Calculated properties

Ti4CN (space group P21/c) by r2SCAN → cell volume 152.3 Å³, number of formula units Z 2
Si3B2N6 (space group R-3c) by r2SCAN → cell volume V (hexagonal axes) 617.1 Å³, number of atoms in the cell 66, volume per atom 9.350 Å³
RuPtNiSi6 (space group P3m1) by r²SCAN+rVV10 → unit cell volume (Z = 1) 131.2 Å³
SnSiGe2 (space group P-4m2) by GFN1-xTB (tight binding) → cell volume V 100.9 Å³, number of formula units Z 1
LiBiF6 (space group R-3) by r2SCAN → unit-cell volume (hexagonal axes) 312.8 Å³, number of formula units Z 3, volume per atom 13.03 Å³
C49 HfGe2 by r2SCAN → unit-cell volume 213.5 Å³, number of atoms in the cell 12
VP2 (space group C2/m) by r2SCAN → volume of the unit cell 163.4 Å³, number of atoms in the cell 12
KNbSe3 (space group Pna21) by r2SCAN → volume of the conventional unit cell 566.8 Å³, number of formula units Z 4
Cs2Mg2PAs (space group P4mm) by mBEEF → conventional cell volume 185.7 Å³, number of formula units Z 1
YZrGa6 (space group P4/mmm) by r2SCAN → volume of the unit cell 144.4 Å³, number of atoms in the cell 8
KAlTe2 (space group I4/mcm) by MACE-MPA-0 (machine-learned potential) → volume of the unit cell (Z = 4) 541.0 Å³
antiperovskite Sc3SnC by r2SCAN → conventional cell volume (5 atoms) 92.80 Å³